DFT results

- NdRh2B2C in I4/mmm: DFT (r2SCAN) EFG tensor eigenvalue V_zz for C -2.77 ×10²¹ V/m², C-site field-gradient asymmetry parameter 0.00
- Hg3ZrTe2Br6 in C2/m: r²SCAN+rVV10 EFG tensor eigenvalue V_zz for Zr -1.49 ×10²¹ V/m², Zr-site field-gradient asymmetry parameter 0.53, Zr quadrupolar coupling magnitude 6.34 MHz, highest pure quadrupole resonance frequency of zirconium 1.81 MHz, EFG tensor eigenvalue V_zz for Te -32.8 ×10²¹ V/m², Te-site field-gradient asymmetry parameter 0.57
- monoclinic Cu3Ag in C2/m: DFT (r2SCAN) EFG tensor eigenvalue V_zz for Ag -0.54 ×10²¹ V/m², Ag-site field-gradient asymmetry parameter 0.18
- tetragonal Hf4NiGe in I422: DFT (r2SCAN) EFG tensor eigenvalue V_zz for Hf 11.2 ×10²¹ V/m², Hf-site field-gradient asymmetry parameter 0.19, Hf quadrupolar coupling magnitude 912 MHz, highest pure quadrupole resonance frequency of hafnium 195 MHz, EFG tensor eigenvalue V_zz for Ni -1.66 ×10²¹ V/m², Ni-site field-gradient asymmetry parameter 0.00
- HfIrGa in P-62m: DFT (r2SCAN) EFG tensor eigenvalue V_zz for Ga 6.33 ×10²¹ V/m², Ga-site field-gradient asymmetry parameter 0.04
- monoclinic Ca8Cu2Au in Cm: DFT (r2SCAN) EFG tensor eigenvalue V_zz for Cu -3.13 ×10²¹ V/m², Cu-site field-gradient asymmetry parameter 0.62, Cu quadrupolar coupling magnitude 16.6 MHz, highest pure quadrupole resonance frequency of copper 8.84 MHz
- Rb2PtTeS in Imm2: r²SCAN+rVV10 EFG tensor eigenvalue V_zz for S -9.83 ×10²¹ V/m², S-site field-gradient asymmetry parameter 0.61, S quadrupolar coupling magnitude 16.5 MHz, highest pure quadrupole resonance frequency of sulfur 8.74 MHz
- orthorhombic Ba2PdAuIn4 in Amm2: DFT (r2SCAN) EFG tensor eigenvalue V_zz for Pd 4.89 ×10²¹ V/m², Pd-site field-gradient asymmetry parameter 0.23, Pd quadrupolar coupling magnitude 78.0 MHz, highest pure quadrupole resonance frequency of palladium 23.1 MHz
- Cs2CaCl4 in I4/mmm: r²SCAN+rVV10 EFG tensor eigenvalue V_zz for Cs -2.33 ×10²¹ V/m², Cs-site field-gradient asymmetry parameter 0.00, Cs quadrupolar coupling magnitude 0.193 MHz, highest pure quadrupole resonance frequency of cesium 0.041 MHz, EFG tensor eigenvalue V_zz for Ca -0.38 ×10²¹ V/m², Ca-site field-gradient asymmetry parameter 0.00
- hexagonal LiCdF3 in P6322: DFT (r2SCAN) EFG tensor eigenvalue V_zz for F 5.32 ×10²¹ V/m², F-site field-gradient asymmetry parameter 1
- SmSF in P4/nmm: DFT (r2SCAN) EFG tensor eigenvalue V_zz for S -2.66 ×10²¹ V/m², S-site field-gradient asymmetry parameter 0.00, S quadrupolar coupling magnitude 4.46 MHz, highest pure quadrupole resonance frequency of sulfur 2.23 MHz, EFG tensor eigenvalue V_zz for F 1.27 ×10²¹ V/m², F-site field-gradient asymmetry parameter 0.00
- Na4La3CeSe8 in R-3m: r²SCAN+rVV10 EFG tensor eigenvalue V_zz for La 3.40 ×10²¹ V/m², La-site field-gradient asymmetry parameter 0.08, La quadrupolar coupling magnitude 17.0 MHz, highest pure quadrupole resonance frequency of lanthanum 3.63 MHz
- orthorhombic FeNi2Pd5 in Pbam: DFT (r2SCAN) EFG tensor eigenvalue V_zz for Fe -1.88 ×10²¹ V/m², Fe-site field-gradient asymmetry parameter 0.47, EFG tensor eigenvalue V_zz for Ni 2.85 ×10²¹ V/m², Ni-site field-gradient asymmetry parameter 0.69, Ni quadrupolar coupling magnitude 11.2 MHz, highest pure quadrupole resonance frequency of nickel 6.01 MHz
- Nb2W3Mo3 in Immm: DFT (r2SCAN) EFG tensor eigenvalue V_zz for Nb 2.14 ×10²¹ V/m², Nb-site field-gradient asymmetry parameter 0.04, Nb quadrupolar coupling magnitude 16.5 MHz, highest pure quadrupole resonance frequency of niobium 2.76 MHz
- orthorhombic SrCu2Zn10 in Fmmm: DFT (r2SCAN) EFG tensor eigenvalue V_zz for Sr 2.57 ×10²¹ V/m², Sr-site field-gradient asymmetry parameter 0.80, Sr quadrupolar coupling magnitude 19.0 MHz, highest pure quadrupole resonance frequency of strontium 2.99 MHz, EFG tensor eigenvalue V_zz for Cu -1.75 ×10²¹ V/m², Cu-site field-gradient asymmetry parameter 0.13
- orthorhombic LiMnUSe4 in Imma: r²SCAN+rVV10 EFG tensor eigenvalue V_zz for Li -0.07 ×10²¹ V/m², Li-site field-gradient asymmetry parameter 0.27, Li quadrupolar coupling magnitude 0.072 MHz, highest pure quadrupole resonance frequency of lithium 0.037 MHz, EFG tensor eigenvalue V_zz for Mn 1.13 ×10²¹ V/m², Mn-site field-gradient asymmetry parameter 0.77
- Pd2CuGa8 in C2/m: DFT (r2SCAN) EFG tensor eigenvalue V_zz for Pd -1.98 ×10²¹ V/m², Pd-site field-gradient asymmetry parameter 0.24, Pd quadrupolar coupling magnitude 31.6 MHz, highest pure quadrupole resonance frequency of palladium 9.39 MHz, EFG tensor eigenvalue V_zz for Cu -3.74 ×10²¹ V/m², Cu-site field-gradient asymmetry parameter 0.10
- orthorhombic Sc3WC3 in Cmcm: DFT (r2SCAN) EFG tensor eigenvalue V_zz for W -67.2 ×10²¹ V/m², W-site field-gradient asymmetry parameter 0.74
- rhombohedral Mn2(PO4)3 in R-3: r²SCAN+U EFG tensor eigenvalue V_zz for P 1.29 ×10²¹ V/m², P-site field-gradient asymmetry parameter 0.51
- YBiSiO5 in Pbca: DFT (r2SCAN) EFG tensor eigenvalue V_zz for Y -4.07 ×10²¹ V/m², Y-site field-gradient asymmetry parameter 0.31, EFG tensor eigenvalue V_zz for Bi -52.8 ×10²¹ V/m², Bi-site field-gradient asymmetry parameter 0.21, Bi quadrupolar coupling magnitude 538 MHz, highest pure quadrupole resonance frequency of bismuth 89.4 MHz
- rhombohedral Cr2GaC in R-3m: DFT (r2SCAN) EFG tensor eigenvalue V_zz for Cr 1.41 ×10²¹ V/m², Cr-site field-gradient asymmetry parameter 0.00, Cr quadrupolar coupling magnitude 5.13 MHz, highest pure quadrupole resonance frequency of chromium 2.56 MHz, EFG tensor eigenvalue V_zz for Ga -15.1 ×10²¹ V/m², Ga-site field-gradient asymmetry parameter 0.00
- monoclinic Na3Tl3FeO8 in C2/m: DFT (r2SCAN) EFG tensor eigenvalue V_zz for Fe 3.18 ×10²¹ V/m², Fe-site field-gradient asymmetry parameter 0.38
- rhombohedral K8PaO6 in R-3: r²SCAN+rVV10 EFG tensor eigenvalue V_zz for O 0.65 ×10²¹ V/m², O-site field-gradient asymmetry parameter 0.10, O quadrupolar coupling magnitude 0.403 MHz, highest pure quadrupole resonance frequency of oxygen 0.121 MHz
- monoclinic WPd2Pt3 in P2/m: DFT (r2SCAN) EFG tensor eigenvalue V_zz for W 14.3 ×10²¹ V/m², W-site field-gradient asymmetry parameter 0.63, EFG tensor eigenvalue V_zz for Pd 5.14 ×10²¹ V/m², Pd-site field-gradient asymmetry parameter 0.42, Pd quadrupolar coupling magnitude 82.0 MHz, highest pure quadrupole resonance frequency of palladium 23.8 MHz